First-principles data

* Sc2Zr2FeRuCo2 in I4mm: PBEsol unit-cell volume (16 atoms) 246.4 Å³, volume per atom 15.40 Å³
* FeNbF6 in Fm-3m: PBEsol cell volume (Z = 4) 509.6 Å³